Q: What does r²SCAN+U give for the (010) surface of FeSn(PO4)2 (P21/m) (ending in 2 O over FeSnP2O4)?
A: The surface energy σ is 0.59 J/m2.

Q: What does r2SCAN meta-GGA give for a (331)-oriented AlZrCo<sub>2</sub> surface (Fm-3m)?
A: The surface energy σ is 2.44 J/m2.

Task: estimate the r2SCAN meta-GGA result for PtIr<sub>2</sub>Sc<sub>3</sub> (P4/mmm).
Answer: wavelength of the reflectance dip 400 nm and dip reflectivity R<sub>dip</sub> 29 %

Task: estimate the r2SCAN meta-GGA result for La3IrIn3Sn2 (P-62m).
Answer: absorption cross section per unit volume of a small sphere in water from 400 to 700 nm 11 μm²/μm³ and absorption cross section per unit volume of a small sphere in water from 700 to 1350 nm 3.5 μm²/μm³

Q: What does r2SCAN meta-GGA give for NiNbLa<sub>6</sub> (Pmmn)?
A: The crystal density is 6.28 g/cm³, the cohesive energy is 4.39 eV atom⁻¹ and the electronic density of states at the Fermi level N(E<sub>F</sub>) is 0.94 per eV per atom.

Task: estimate the rVV10 result for TiHfSe<sub>4</sub> (P2/m).
Answer: formation enthalpy -1.17 eV atom⁻¹

Task: estimate the r²SCAN+rVV10 result for a film of V<sub>3</sub>Sb(110) on lanthanum fluorosulfide (001) (remark: this method failed a lab check: work of separation).
Answer: ideal work of separation 2.12 J/m2

Q: What does r2SCAN meta-GGA give for Ba5AgZn2 (I4/mcm)?
A: The electron population outside the atomic regions per formula unit is 0.07.

Task: estimate the r2SCAN meta-GGA result for Sn<sub>3</sub>Ti<sub>4</sub>Sc<sub>2</sub>C<sub>3</sub> (C2/c).
Answer: Drude plasma energy ħΩ_p 3.64 eV, root-mean-square Fermi velocity 4.88 ×10⁵ m/s, ρλ 19.6 ×10⁻¹⁶ Ω m², lowest free-carrier plasma energy 2.27 eV, largest intraband plasma frequency 4.19 eV and resistivity scaling figure of merit ρλ for the best axis 15.5 ×10⁻¹⁶ Ω m²

Task: estimate the HSE06 with spin–orbit coupling result for holes in Au<sub>2</sub>SrP<sub>4</sub> (Fddd).
Answer: Seebeck coefficient α for a doping density of 1e+18/cm³ at 600 K 284 μV/K, Seebeck coefficient α for a doping density of 1e+19/cm³ at 600 K 372 μV/K, Seebeck coefficient α for a doping density of 1e+20/cm³ at 600 K 185 μV/K and Seebeck coefficient α for a doping density of 1e+21/cm³ at 600 K 34 μV/K

Q: What does r2SCAN meta-GGA give for La2IrPd3Si4 (P-4m2)?
A: The colour parameter L* is 74, the a* is 3, the yellowness (b*) is 1 and the colour coordinate C* (CIELAB) is 3.

Task: estimate the r2SCAN meta-GGA result for Ca2YSc (P4mm).
Answer: magnetization M 0.21 μB/atom

Q: What does PBE0 give for Al<sub>4</sub>GeSb<sub>2</sub>Se (I-42m)?
A: The average volume per atom is 26.5 Å3/atom.

Q: What does r²SCAN with spin–orbit coupling give for holes in SiC (P63mc)?
A: The Seebeck coefficient α for a doping density of 1e+18/cm³ at 300 K is 605 μV/K, the Seebeck coefficient α for a doping density of 1e+19/cm³ at 300 K is 407 μV/K, the Seebeck coefficient α for a doping density of 1e+20/cm³ at 300 K is 216 μV/K and the Seebeck coefficient α for a doping density of 1e+21/cm³ at 300 K is 64 μV/K.

Task: estimate the r²SCAN+rVV10 result for a film of BaCu<sub>2</sub>O<sub>2</sub>(001) on indium phosphide (100).
Answer: ideal work of separation 1.67 J/m2, smallest cross-interface atomic separation 2.01 Å and potential step due to the interface dipole -0.902 eV

Q: What does r²SCAN+rVV10 give for copper(001) in contact with lanthanum oxide (0001) (remark: this method failed a lab check: a work of adhesion's change between two substrates)?
A: The ideal work of separation is 1.03 J/m2, the work of adhesion (capped at twice the metal surface energy) is 1.03 J/m2 and the Young's contact angle is 119 deg.

Q: What does r²SCAN+D3(BJ) give for CClP (I4mm) (at 1.5 GPa)?
A: The elastic stiffness constant C<sub>11</sub> is 11.55 GPa, the elastic stiffness constant C<sub>12</sub> is 17.29 GPa, the elastic stiffness constant C<sub>13</sub> is 5.99 GPa, the elastic stiffness constant C<sub>33</sub> is 40.89 GPa and the elastic stiffness constant C<sub>44</sub> is -3.42 GPa.

Q: What does r2SCAN meta-GGA give for Sn<sub>3</sub>InSr<sub>4</sub> (Pmm2)?
A: The 11 component of the elastic stiffness tensor in Voigt notation is 70.3 GPa, the 12 component of the elastic stiffness tensor in Voigt notation is 19.9 GPa, the 13 component of the elastic stiffness tensor in Voigt notation is 18.4 GPa, the 22 component of the elastic stiffness tensor in Voigt notation is 65.1 GPa, the 23 component of the elastic stiffness tensor in Voigt notation is 16.1 GPa and the 33 component of the elastic stiffness tensor in Voigt notation is 69.4 GPa.

Task: estimate the r2SCAN meta-GGA result for Li<sub>3</sub>SbSe<sub>3</sub> (R3c).
Answer: E above hull 13 meV per atom, cohesive energy 3.13 eV atom⁻¹, crystal density 3.91 g/cm³ and ΔE<sub>f</sub> with SOC -1.007 eV atom⁻¹

Task: estimate the r²SCAN+rVV10 with HSE06 band edges result for a Zr self-interstitial (Zr<sub>i</sub>) in β-zirconium nitride bromide (remark: further charges may be stable).
Answer: emission bandwidth at 300 K for electron capture by a center of charge +4 0.29 eV

Q: What does HSE06 hybrid DFT give for P on In's site in CuPt-ordered In2AsP (R3m) (site 3a at 0 0 0)?
A: The (+2/+1) level relative to the valence band maximum is 0.81 eV, the (+2/+1) level's depth below the conduction band minimum is 0.02 eV, the (+1/0) level relative to the valence band maximum is 0.83 eV and the (+1/0) level's depth below the conduction band minimum is 0.00 eV.

Task: estimate the MS-PBEl result for W<sub>3</sub>HfC<sub>2</sub>N<sub>2</sub> (C2/m) (remark: doubtful: it includes the strain energy of another functional's geometry).
Answer: formation enthalpy -0.23 eV atom⁻¹

Q: What does r²SCAN+rVV10 give for NaCs<sub>2</sub>Cl<sub>3</sub> (Cmcm)?
A: The Cs 5p orbital occupancy per atom is 6.0, the DOS-weighted average of E − E<sub>VBM</sub> over occupied Cs 5p states is -6.08 eV, the Cl 3p orbital occupancy per atom is 5.8 and the DOS-weighted average of E − E<sub>VBM</sub> over occupied Cl 3p states is -0.58 eV.

Task: estimate the r2SCAN meta-GGA result for V<sub>5</sub>S<sub>8</sub> (pentavanadium octasulfide) (P-1).
Answer: V-3d N(E<sub>F</sub>) per eV per V atom 0.51 and S-3p N(E<sub>F</sub>) per eV per S atom 0.13